DFT results

DFT-HSE06 run on LiCuO (I4/mmm), interstitial O finished: transition level ε(+/0) measured from the VBM = 0.27 eV, transition level ε(+/0) measured down from the CBM = 2.03 eV, transition level ε(0/−) measured from the VBM = 0.51 eV, transition level ε(0/−) measured down from the CBM = 1.79 eV, transition level ε(−/2−) measured from the VBM = 2.14 eV, transition level ε(−/2−) measured down from the CBM = 0.15 eV